r2SCAN with spin–orbit coupling gives Mo2Co3Ga (space group P63/mmc) a magnetic anisotropy constant of -2.01 MJ/m³, a magnetic anisotropy energy of -0.32 meV per magnetic atom and a spin magnetisation of 0.93 T.

r²SCAN predicts that the (1 1 0) facet of Sr2CaBN3 (space group P4/mmm) (7.8 Å thick) has a surface electron affinity of 1.4 eV.

GGA-PBEsol predicts that Ba2CdO3 (space group Immm) has a lowest optical phonon at the zone centre (negative if imaginary) of -139.0 cm⁻¹, a mean electronic relative permittivity of 5.017 and a long-wavelength refractive index (mean over directions) of 2.240.

r²SCAN gives Ca2ZrO4 (space group Pbam) a share of the positive part of the expansion at 300 K that modes with a negative Grüneisen parameter cancel, by r2SCAN of 0.00 % and a mean linear thermal expansion at 300 K in the full quasi-harmonic approximation by r2SCAN of 10.9 10⁻⁶/K.

r2SCAN with spin–orbit coupling predicts that SiS (silicon monosulfide) (space group Cmc21) (remark: The undoped crystal's own electrons and holes change the coefficient by 10 μV/K or more up to 10¹⁹ per cm³ at 600 K and up to 10¹⁹ at 900 K, and the second set's often at heavier doping and lower temperature too. Those values, of which some even have their sign reversed, hang on the gap, and on giving electrons and holes the same relaxation time. r2SCAN usually makes a gap too narrow. HSE06 gives these bands a gap of 0.83 eV) has a undoped Seebeck coefficient (300 K) of -111 μV/K, a undoped Seebeck coefficient (600 K) of -79 μV/K and a undoped Seebeck coefficient (900 K) of -70 μV/K.

r2SCAN+rVV10 with HSE06 band edges predicts that C2/c Nb2O5(100) grown on P21/c Bi2O3(010) has a valence offset (film less substrate) of -1.20 eV and a conduction offset (film less substrate) of -0.155 eV.

r2SCAN+rVV10 predicts that Sr4Au2Bi5 (space group P2/m) has a colour CIELAB (L*) of 83, a colour CIELAB (a*) of -4, a colour CIELAB (b*) of 15 and a colour CIELAB (C*) of 16.

PET-OMat-S (machine-learned potential) gives YTiCu2 (space group P4/mmm) an elastic constant C44 of 36.25 GPa, a Poisson's ratio (Hill average) of 0.331, a longitudinal speed of sound in a polycrystal of 4.613 km/s, a transverse speed of sound in a polycrystal of 2.320 km/s and an elastic Debye temperature of 298.3 K.

r2SCAN+U predicts that SrMg30TiO32 (space group P4/mmm) has an electron density of states mass of 0.26 m_e, an effective density of conduction states at 300 K of 3.4e+18 per cm³, a distance to the next conduction band of its spin of 0.57 eV, a distance to the conduction bottom of the other spin of 0.04 eV, a hole density of states mass of 20 m_e and an effective density of valence states at 300 K of 2.3e+21 per cm³.

r²SCAN predicts that Mn2AsTe (space group P-6m2) has a net moment of 0.0 μB/atom.

r2SCAN+U+rVV10 predicts that MnIrBr6 (space group P-31m) has a net moment of 0.5 μB/atom.

GGA-PBEsol gives MgCu2GeSe3Te (space group Cm) a volume of 24 Å³/atom.

r²SCAN predicts that HfPd12In3 (space group P4/mmm) has a mean interband ε2 from 800 to 2500 nm of 32.

r2SCAN+rVV10 predicts that La2YBi3 (space group Immm) has a wavelength (dip in reflectance) of 670 nm and a reflectance (dip in reflectance) of 38 %.

r²SCAN gives Ca2Co2O5 (space group Cc) a largest spin moment on one atom of 2.870 μB.

vdW-DF-cx gives Mn5Au (space group P-62m) a density of states within about 0.2 eV of the Fermi level of 1.288 states/eV per atom, a spin polarisation near the Fermi level of -65.86 % and a largest spin moment on one atom of 3.623 μB.